First-principles data

With PET-OMat-S (machine-learned potential), we obtain for AlGaIn₂N₄ (#82) a unit-cell volume of 214.6 Å³, a number of formula units Z of 2 and a volume per atom of 13.41 Å³.
Calculations on Ca₆GeO₂Sn (#51) with PBEsol yield a unit-cell volume (20 atoms) of 423.9 Å³.
With PET-OMAD-S (machine-learned potential), we obtain for half-Heusler BiPdSc a unit-cell volume (Z = 4) of 264.5 Å³.
Calculations on Cs2Ag2SnTe4 (Fmm2) with r²SCAN+rVV10 yield a unit-cell volume of 1278 Å³ and a number of atoms in the cell of 36.
Calculations on In (#166) with LDA yield a unit-cell volume (hexagonal axes, 36 atoms) of 1093 Å³.
With PET-MAD-S 1.6 (machine-learned potential), we obtain for C₂MoSi (#160) a unit-cell volume (hexagonal axes, 12 atoms) of 138.1 Å³.
With PBE+D3(BJ), we obtain for Hf₂I₃P₃ (#6) a unit-cell volume (Z = 1) of 199.1 Å³.
Calculations on thortveitite-type In₂O₇Si₂ with PBEsol yield a unit-cell volume (22 atoms) of 265.2 Å³.
Calculations on Ge₄S₃Se₄Te (#156) with rev-vdW-DF2 yield a unit-cell volume of 267.7 Å³ and a number of atoms in the cell of 12.
With r²SCAN+U, we obtain for FeGeO₃ clinopyroxene (#15) a unit-cell volume of 459.2 Å³ and a number of formula units Z of 8.
With mBEEF, we obtain for Mg₂SSe (#31) a unit-cell volume of 194.2 Å³ and a number of formula units Z of 2.
With PBE, we obtain for CFKO₃Sr (#187) a unit-cell volume (Z = 1) of 117.1 Å³.